Calculated properties

| crystal | space group | functional | valence-band separation E_v1 − E_v2 [eV] |
|---|---|---|---|
| Ag7S2BrCl2 | Imm2 | DFT (r2SCAN) | 0.00 |